DFT results

Au2CaO4 (#88), point defect H(i), at the chemical potentials of the host's decomposition phases
functional: r²SCAN with HSE06 band edges
defect formation energy at the valence band maximum (q = +1): -0.29 eV
defect formation energy at the valence band maximum (q = 0): 2.01 eV

Mn3Pd4Pt (Cmmm)
functional: r²SCAN
mean Bader charge on manganese atoms: 0.89 e
mean Bader charge on palladium atoms: -0.50 e
mean Bader charge on platinum atoms: -0.69 e

Al2Ga4O9 (#12)
functional: HSE
mean atomic volume: 10.1 Å³ per atom

D03 Co3Fe
functional: r²SCAN
largest site-resolved magnetic moment: 2.94 μ_B
μ0M: 2.24 T
Fermi-level spin polarization magnitude: 71 %
energy of the lowest non-ferromagnetic order relative to the ferromagnetic state: 289 meV per magnetic atom

Zn3CoSe4 (Pmc21), (010) surface
functional: r²SCAN
surface ionisation energy: 5.80 eV

Bi2DyLi3S6 (#12)
functional: HSE
remark: 4f levels left out
calculated smallest direct gap: 2.89 eV

Cr2ThGe2 (#139)
functional: r²SCAN
Vzz(Th): -4.57 ×10²¹ V/m²
asymmetry parameter of the electric field gradient at Th: 0.00
modulus of the thorium nuclear quadrupole coupling e²Qq/h: 343 MHz
highest zero-field quadrupole resonance frequency of the Th nuclei: 103 MHz
Vzz(Cr): 1.66 ×10²¹ V/m²
asymmetry parameter of the electric field gradient at Cr: 0.00

Na2N2Cl (C2/m)
functional: r²SCAN
mean atomic volume: 16.7 Å³ per atom

Zn7SeS5Te (Cm)
functional: PBEsol+D3(BJ)
remark: doubtful: it includes the strain energy of another functional's geometry
ΔE_mix vs. Imm2 Zn7Se6Te and Imm2 Zn7S6Te: 0.895 meV per atom

Ga8P7Sb (I-42m)
functional: GGA-PBEsol
mean atomic volume: 21.0 Å³ per atom

La5S6 (#12)
functional: r²SCAN+rVV10
calculated electronic band gap: 0.00 eV

Pt2ErSi2 (#129), point defect V(Er)^{0}, erbium-rich environment
functional: r²SCAN
unrelaxed defect formation energy: 4.34 eV
change in net magnetisation with 4f moments omitted: 0.0 μ_B